{"compound": "amorphous As32Ge32Se36", "method": "r2SCAN+rVV10", "remark": "a learned potential made the glass", "phonon contribution to the entropy at 300 K [k_B per atom]": 4.63, "energy of zero-point motion [meV/atom]": 28.3}
{"compound": "CePuIr2P2", "space_group": "P-3m1", "method": "r2SCAN", "distance to the convex hull [meV/atom]": 9, "energy of cohesion [eV per atom]": 5.94, "DOS at the Fermi level [per eV per atom]": 0.32, "bare electronic specific heat coefficient γ [mJ/(mol K²)]": 4.62, "density [g cm⁻³]": 12.05, "heat of formation with spin-orbit effects included [eV per atom]": -1.248}
{"compound": "Fe3ScZr2", "space_group": "#123", "method": "r2SCAN", "distance to the convex hull [meV/atom]": 187, "energy of cohesion [eV per atom]": 4.88, "DOS at the Fermi level [per eV per atom]": 1.04, "bare electronic specific heat coefficient γ [mJ/(mol K²)]": 14.76, "density [g cm⁻³]": 6.68}
{"compound": "CrMn2Zn", "space_group": "Fm-3m", "method": "r2SCAN", "distance to the convex hull [meV/atom]": 0.0, "energy of cohesion [eV per atom]": 2.93, "DOS at the Fermi level [per eV per atom]": 0.44, "bare electronic specific heat coefficient γ [mJ/(mol K²)]": 4.12, "density [g cm⁻³]": 6.63}